According to r²SCAN, Sc2Rh3Zn2 (C2/m) has a states at the Fermi level per eV per atom of its element (Sc 3d) of 0.38, a states at the Fermi level per eV per atom of its element (Rh 4d) of 0.34 and a states at the Fermi level per eV per atom of its element (Zn 3d) of 0.011.
According to r²SCAN, Nb6PtAu (Pm-3, No. 200) has a states at the Fermi level per eV per atom of its element (Nb 4d) of 1.39, a states at the Fermi level per eV per atom of its element (Pt 5d) of 0.57 and a states at the Fermi level per eV per atom of its element (Au 5d) of 0.27.
According to r²SCAN+rVV10, Y4AgTe2Se (P2/m, No. 10) has a states at the Fermi level per eV per atom of its element (Ag 4d) of 0.046, a states at the Fermi level per eV per atom of its element (Y 4d) of 0.90, a states at the Fermi level per eV per atom of its element (Te 5s) of 0.005, a states at the Fermi level per eV per atom of its element (Te 5p) of 0.12 and a states at the Fermi level per eV per atom of its element (Se 4p) of 0.054.
At the r²SCAN level, Ta12O29(PO4) (C2, No. 5) shows a states at the Fermi level per eV per atom of its element (Ta 5d) of 0.002, a states at the Fermi level per eV per atom of its element (P 3p) of 0.002 and a states at the Fermi level per eV per atom of its element (O 2p) of 0.25.
According to r²SCAN, Ni3RuPt12 (P4/mmm, No. 123) has a states at the Fermi level per eV per atom of its element (Ni 3d) of 1.77, a states at the Fermi level per eV per atom of its element (Ru 4d) of 1.16 and a states at the Fermi level per eV per atom of its element (Pt 5d) of 0.96.
At the r²SCAN level, Y2RuSnSi (C2/m, No. 12) shows a states at the Fermi level per eV per atom of its element (Y 4d) of 0.70, a states at the Fermi level per eV per atom of its element (Ru 4d) of 0.50, a states at the Fermi level per eV per atom of its element (Sn 5s) of 0.018, a states at the Fermi level per eV per atom of its element (Sn 5p) of 0.25 and a states at the Fermi level per eV per atom of its element (Si 3p) of 0.22.
According to r²SCAN, Ce2RhIr (P21/m, No. 11) has a states at the Fermi level per eV per atom of its element (Ce 5d) of 0.55, a states at the Fermi level per eV per atom of its element (Ce 4f) of 1.55, a states at the Fermi level per eV per atom of its element (Rh 4d) of 0.10 and a states at the Fermi level per eV per atom of its element (Ir 5d) of 0.097.
At the r²SCAN level, Sc4TiN5 (I4/mmm) shows a states at the Fermi level per eV per atom of its element (Sc 3d) of 0.14, a states at the Fermi level per eV per atom of its element (Ti 3d) of 0.71 and a states at the Fermi level per eV per atom of its element (N 2p) of 0.053.
According to r²SCAN, BaAgRu2O8 (C2/m) has a states at the Fermi level per eV per atom of its element (Ag 4d) of 0.50, a states at the Fermi level per eV per atom of its element (Ba 5d) of 0.071, a states at the Fermi level per eV per atom of its element (Ru 4d) of 0.87 and a states at the Fermi level per eV per atom of its element (O 2p) of 0.36.
According to r²SCAN, FeNi4Cu3 (I4/mmm, No. 139) has a states at the Fermi level per eV per atom of its element (Fe 3d) of 0.43, a states at the Fermi level per eV per atom of its element (Ni 3d) of 0.69 and a states at the Fermi level per eV per atom of its element (Cu 3d) of 0.21.
At the r²SCAN level, Sc6Pd2In (Immm, No. 71) shows a states at the Fermi level per eV per atom of its element (Sc 3d) of 0.88, a states at the Fermi level per eV per atom of its element (Pd 4d) of 0.086, a states at the Fermi level per eV per atom of its element (In 5s) of 0.011 and a states at the Fermi level per eV per atom of its element (In 5p) of 0.17.
At the r²SCAN level, TiNi6Al6 (Immm, No. 71) shows a states at the Fermi level per eV per atom of its element (Ti 3d) of 1.30, a states at the Fermi level per eV per atom of its element (Ni 3d) of 0.52 and a states at the Fermi level per eV per atom of its element (Al 3p) of 0.29.
According to r²SCAN, YPd4CuSn2 (R-3m, No. 166) has a states at the Fermi level per eV per atom of its element (Y 4d) of 0.54, a states at the Fermi level per eV per atom of its element (Pd 4d) of 0.27, a states at the Fermi level per eV per atom of its element (Cu 3d) of 0.18, a states at the Fermi level per eV per atom of its element (Sn 5s) of 0.071 and a states at the Fermi level per eV per atom of its element (Sn 5p) of 0.51.
According to r²SCAN, niccolite (nickel monoarsenide) has a states at the Fermi level per eV per atom of its element (Ni 3d) of 0.47, a states at the Fermi level per eV per atom of its element (As 4s) of 0.078 and a states at the Fermi level per eV per atom of its element (As 4p) of 0.34.
At the r²SCAN level, Hf3PdAl3Ge2 (P-62m, No. 189) shows a states at the Fermi level per eV per atom of its element (Hf 5d) of 1.02, a states at the Fermi level per eV per atom of its element (Pd 4d) of 0.16, a states at the Fermi level per eV per atom of its element (Al 3p) of 0.13, a states at the Fermi level per eV per atom of its element (Ge 4s) of 0.007 and a states at the Fermi level per eV per atom of its element (Ge 4p) of 0.078.
At the r²SCAN level, SrCaPt2Ga4 (Amm2, No. 38) shows a states at the Fermi level per eV per atom of its element (Sr 4d) of 0.37, a states at the Fermi level per eV per atom of its element (Ca 3d) of 0.31, a states at the Fermi level per eV per atom of its element (Pt 5d) of 0.20, a states at the Fermi level per eV per atom of its element (Ga 4s) of 0.051 and a states at the Fermi level per eV per atom of its element (Ga 4p) of 0.42.
According to r²SCAN+rVV10, BaCuSn2Se4 (Cmcm, No. 63) has a states at the Fermi level per eV per atom of its element (Ba 5d) of 0.15, a states at the Fermi level per eV per atom of its element (Cu 3d) of 0.18, a states at the Fermi level per eV per atom of its element (Sn 5s) of 0.30, a states at the Fermi level per eV per atom of its element (Sn 5p) of 0.081 and a states at the Fermi level per eV per atom of its element (Se 4p) of 0.29.
At the r²SCAN level, ZrIrGe (Pnma, No. 62) shows a states at the Fermi level per eV per atom of its element (Zr 4d) of 0.85, a states at the Fermi level per eV per atom of its element (Ir 5d) of 0.58, a states at the Fermi level per eV per atom of its element (Ge 4s) of 0.014 and a states at the Fermi level per eV per atom of its element (Ge 4p) of 0.21.
According to r²SCAN, Fe3Al (Fm-3m) has a states at the Fermi level per eV per atom of its element (Fe 3d) of 1.29 and a states at the Fermi level per eV per atom of its element (Al 3p) of 0.29.
According to r²SCAN, La2YAg3 (P4/mmm, No. 123) has a states at the Fermi level per eV per atom of its element (La 5d) of 1.16, a states at the Fermi level per eV per atom of its element (La 4f) of 0.11, a states at the Fermi level per eV per atom of its element (Y 4d) of 0.79 and a states at the Fermi level per eV per atom of its element (Ag 4d) of 0.065.
At the r²SCAN level, CrPd5As (P4/mmm, No. 123) shows a states at the Fermi level per eV per atom of its element (Cr 3d) of 1.33, a states at the Fermi level per eV per atom of its element (Pd 4d) of 0.29, a states at the Fermi level per eV per atom of its element (As 4s) of 0.084 and a states at the Fermi level per eV per atom of its element (As 4p) of 0.30.
At the r²SCAN level, Sc2ZrNi4Ge2Si2 (Immm, No. 71) shows a states at the Fermi level per eV per atom of its element (Sc 3d) of 0.49, a states at the Fermi level per eV per atom of its element (Zr 4d) of 0.85, a states at the Fermi level per eV per atom of its element (Ni 3d) of 0.53, a states at the Fermi level per eV per atom of its element (Ge 4s) of 0.014, a states at the Fermi level per eV per atom of its element (Ge 4p) of 0.18 and a states at the Fermi level per eV per atom of its element (Si 3p) of 0.31.
At the r²SCAN level, antiperovskite Fe3SnC (Pm-3m) shows a states at the Fermi level per eV per atom of its element (Fe 3d) of 0.59, a states at the Fermi level per eV per atom of its element (Sn 5s) of 0.036, a states at the Fermi level per eV per atom of its element (Sn 5p) of 0.070 and a states at the Fermi level per eV per atom of its element (C 2p) of 0.089.
According to r²SCAN, ZrRuPdIn (F-43m, No. 216) has a states at the Fermi level per eV per atom of its element (Zr 4d) of 0.68, a states at the Fermi level per eV per atom of its element (Ru 4d) of 1.03, a states at the Fermi level per eV per atom of its element (Pd 4d) of 0.48, a states at the Fermi level per eV per atom of its element (In 5s) of 0.028 and a states at the Fermi level per eV per atom of its element (In 5p) of 0.42.
At the r²SCAN level, CaIn2N2 (R-3m) shows a states at the Fermi level per eV per atom of its element (Ca 3d) of 0.001, a states at the Fermi level per eV per atom of its element (In 5s) of 0.003, a states at the Fermi level per eV per atom of its element (In 5p) of 0.004 and a states at the Fermi level per eV per atom of its element (N 2p) of 0.003.
At the r²SCAN level, La6InGe2S14 (P3, No. 143) shows a states at the Fermi level per eV per atom of its element (La 5d) of 0.14, a states at the Fermi level per eV per atom of its element (La 4f) of 0.071, a states at the Fermi level per eV per atom of its element (In 5s) of 0.087, a states at the Fermi level per eV per atom of its element (In 5p) of 0.007, a states at the Fermi level per eV per atom of its element (Ge 4s) of 0.47 and a states at the Fermi level per eV per atom of its element (Ge 4p) of 0.008.
At the r²SCAN level, ScNiIn5 (P4/mmm, No. 123) shows a states at the Fermi level per eV per atom of its element (Sc 3d) of 0.70, a states at the Fermi level per eV per atom of its element (Ni 3d) of 0.51, a states at the Fermi level per eV per atom of its element (In 5s) of 0.099 and a states at the Fermi level per eV per atom of its element (In 5p) of 0.24.
According to r²SCAN, Mg2RhIr5B2 (P4/mbm, No. 127) has a states at the Fermi level per eV per atom of its element (Rh 4d) of 1.57, a states at the Fermi level per eV per atom of its element (Ir 5d) of 0.55 and a states at the Fermi level per eV per atom of its element (B 2p) of 0.16.
According to r²SCAN, Ca3Cu3Si (C2/m, No. 12) has a states at the Fermi level per eV per atom of its element (Ca 3d) of 0.42, a states at the Fermi level per eV per atom of its element (Cu 3d) of 0.078 and a states at the Fermi level per eV per atom of its element (Si 3p) of 0.50.
At the r²SCAN level, Zr2VPd (P4/mmm, No. 123) shows a states at the Fermi level per eV per atom of its element (Zr 4d) of 0.85, a states at the Fermi level per eV per atom of its element (V 3d) of 0.74 and a states at the Fermi level per eV per atom of its element (Pd 4d) of 0.22.
At the r²SCAN level, ScMn6Sn4Ge2 (Amm2) shows a states at the Fermi level per eV per atom of its element (Sc 3d) of 0.97, a states at the Fermi level per eV per atom of its element (Mn 3d) of 0.47, a states at the Fermi level per eV per atom of its element (Sn 5s) of 0.032, a states at the Fermi level per eV per atom of its element (Sn 5p) of 0.19, a states at the Fermi level per eV per atom of its element (Ge 4s) of 0.029 and a states at the Fermi level per eV per atom of its element (Ge 4p) of 0.18.
According to r²SCAN, La3Ge3Si2 (Cmcm, No. 63) has a states at the Fermi level per eV per atom of its element (La 5d) of 0.54, a states at the Fermi level per eV per atom of its element (La 4f) of 0.12, a states at the Fermi level per eV per atom of its element (Ge 4s) of 0.078, a states at the Fermi level per eV per atom of its element (Ge 4p) of 0.28 and a states at the Fermi level per eV per atom of its element (Si 3p) of 0.21.